{"formula": "O4RhSb", "sg": "No. 65", "xc": "r²SCAN", "total spin moment [μB/formula unit]": 0.00}
{"formula": "AgCrTe2", "sg": "P-3m1", "xc": "vdW-DF-cx", "remark": "another spin order may be lower", "total spin moment [μB/formula unit]": 3.08}